Cu6In3Al2GaO12 (P-31m) was studied in BLYP, where its volume of the conventional unit cell equals 313.6 Å³ and its number of atoms in the cell equals 24.

Sc2HfO5 (Cmc2_1) was studied in MACE-MPA-0 (machine-learned potential), where its volume of the conventional unit cell (32 atoms) equals 439.0 Å³.

Within TM, KInC2O6 (R-3) is found to have a volume of the conventional unit cell (hexagonal axes) of 395.0 Å³, a number of formula units Z of 3 and a volume per atom of 13.17 Å³.

Within HSE, Sr3(AsO4)2 (R-3m) is found to have a volume of the conventional unit cell (hexagonal axes) of 546.0 Å³, a number of atoms in the cell of 39 and a volume per atom of 14.00 Å³.